| formula | space group | theory | states at the Fermi level [per eV per atom] |
|---|---|---|---|
| Sc$_{2}$Pt$_{2}$Bi | No. 127 | r2SCAN | 0.46 |
| Nb2Ru3Zn2 | C2/m | r2SCAN | 0.49 |
| SrNiGeSi$_{2}$ | No. 107 | r2SCAN | 0.32 |
| Ni$_{6}$B$_{2}$P | No. 71 | r2SCAN | 0.47 |